DFT results

At the RPA@r2SCAN level, Li2CaGe (space group Fm-3m) shows a formation enthalpy of -0.44 eV per atom. At the r2SCAN+rVV10 level, C13H14N3O4P (space group C2) shows an effective mass of electrons of 11.00 m₀. According to DFT-HSE06, TiFe$_2$Pd$_9$ (space group P4/mmm, #123) has a theoretical bandgap energy of 0.00 eV. At the DFT-HSE06 level, Ba2VO4 (space group P21/c) shows a max abs(m) in V atomic spheres of 0.69 μB. At the DFT-r2SCAN level, Cr$_3$Ir (space group Pm$\bar{3}$n, #223) shows a shear modulus of elasticity of 107 GPa, an elastic modulus (E) of 265 GPa, a ν of 0.24, a calculated density of 11 g/cm³, a hydrostatic bulk modulus of 169 GPa and a universal anisotropic index of 0.19. According to DFT-r2SCAN, SrPdSi (space group P2$_1$3, #198) has a formation enthalpy of -0.81 eV per atom. At the r2SCAN+rVV10 level, Li2BaGeTeSe3 (space group Cm) shows an abs(C$_Q$) for Ba of 13.0 MHz, a highest ν$_{NQR}$(Ba) of 6.74 MHz, a principal component of the electric field gradient at the germanium site of -0.69 ×10²¹ V/m², a quadrupole asymmetry parameter for germanium of 0.29, an abs(C$_Q$) for Ge of 3.29 MHz and a highest ν$_{NQR}$(Ge) of 0.544 MHz. According to r2SCAN+rVV10, GeTeSe (space group P2$_1$/m, #11) has a formation enthalpy of -0.10 eV per atom.